Simulation summary

Q: What does HSE06 give for triclinic HgNa2RbF8 (P-1, No. 2)?
A: The computed smallest direct gap is 2.69 eV and the computed SOC-corrected band gap is 2.63 eV.

Task: estimate the HSE06 result for KCu2VCl8 (P-1).
Answer: computed smallest direct gap 0.86 eV

Q: What does r²SCAN+rVV10 give for trigonal La2TeS2 (P-3m1, No. 164)?
A: The computed smallest direct gap is 2.45 eV and the computed SOC-corrected band gap is 2.04 eV.

Task: estimate the HSE06 result for orthorhombic Ti2CaBaO6 (Amm2, No. 38).
Answer: computed smallest direct gap 4.41 eV and computed SOC-corrected band gap 3.66 eV

Task: estimate the HSE06 result for LiCr2TiO6 (P1).
Answer: computed smallest direct gap 2.07 eV

Q: What does HSE06 give for triclinic SrMo2O11Se2 (P-1, No. 2)?
A: The computed smallest direct gap is 4.15 eV, the computed SOC-corrected band gap is 4.07 eV, the density is 3.97 g/cm^3 and the signed distance to the hull of all other phases (positive above) is -18 meV per atom.

Q: What does r2SCAN give for tetragonal CdCuTl2F6 (I4/mmm, No. 139)?
A: The computed smallest direct gap is 1.43 eV and the computed SOC-corrected band gap is 1.38 eV.

Task: estimate the r²SCAN+U+rVV10 result for K2MoO3(C2O4)·H2O (P21/c).
Answer: computed smallest direct gap 3.40 eV

Task: estimate the HSE06 result for monoclinic C14H17FN2O2S (P21, No. 4).
Answer: computed smallest direct gap 4.32 eV and computed SOC-corrected band gap 4.25 eV

Q: What does HSE06 give for hexagonal DyK3F6 (P-62m, No. 189) (remark: 4f levels left out)?
A: The computed smallest direct gap is 7.94 eV and the computed SOC-corrected band gap is 7.90 eV.

Task: estimate the HSE06 result for bixbyite gallium(III) oxide.
Answer: computed smallest direct gap 4.44 eV and computed SOC-corrected band gap 4.32 eV
In experiments on Ga2O3 (monoclinic, C2/m), the band gap is 4.9 eV. In experiments on Ga2O3 (β, C2/m), the smallest direct gap is 4.9 eV (ARPES).

Task: estimate the HSE06 result for tetragonal Mg4GeSe5 (I4/m, No. 87).
Answer: computed smallest direct gap 1.78 eV and computed SOC-corrected band gap 1.54 eV

Task: estimate the r²SCAN+U result for rhombohedral AlFeBi2O6 (R3, No. 146).
Answer: computed smallest direct gap 2.60 eV and computed SOC-corrected band gap 2.45 eV

Q: What does HSE06 give for Cu(OH)F (P21/c)?
A: The computed smallest direct gap is 4.29 eV.

Q: What does HSE06 give for monoclinic Tl3NaCs2Cl6 (C2/m, No. 12)?
A: The computed smallest direct gap is 4.40 eV, the computed SOC-corrected band gap is 4.15 eV and the computed direct band gap with SOC is 4.22 eV.

Q: What does HSE06 give for triclinic HgI2Cl (P1, No. 1)?
A: The computed smallest direct gap is 2.79 eV, the computed SOC-corrected band gap is 2.44 eV and the computed direct band gap with SOC is 2.54 eV.

Q: What does HSE06 give for rhombohedral FeCePb2O6 (R3, No. 146)?
A: The computed smallest direct gap is 1.27 eV and the computed SOC-corrected band gap is 0.91 eV.

Q: What does HSE06 give for triclinic C12H8F2OS (P-1, No. 2)?
A: The computed smallest direct gap is 3.86 eV and the computed SOC-corrected band gap is 3.77 eV.

Task: estimate the HSE06 result for triclinic MoCaON2 (P1, No. 1).
Answer: computed smallest direct gap 1.96 eV and computed SOC-corrected band gap 1.88 eV

Q: What does HSE06 give for trigonal NiGeTeO6 (P-31c, No. 163)?
A: The computed smallest direct gap is 4.47 eV and the computed SOC-corrected band gap is 4.05 eV.

Q: What does HSE06 give for ilmenite-type CuVO3 (R-3)?
A: The computed smallest direct gap is 1.49 eV and the computed SOC-corrected band gap is 1.44 eV.

Task: estimate the r2SCAN result for NASICON-type PbZr4P6O24.
Answer: computed smallest direct gap 4.86 eV and computed SOC-corrected band gap 4.04 eV

Task: estimate the HSE06 result for ecandrewsite (zinc metatitanate).
Answer: computed smallest direct gap 4.88 eV, density 5.19 g/cm^3 and signed distance to the hull of all other phases (positive above) 25 meV per atom
When ZnTiO3 (R-3) is measured, the band gap is 3.06 eV and the density is 5.16 g/cm³.

Q: What does HSE06 give for trigonal AgLaP2Se6 (P-31c, No. 163)?
A: The computed smallest direct gap is 2.39 eV and the computed SOC-corrected band gap is 2.25 eV.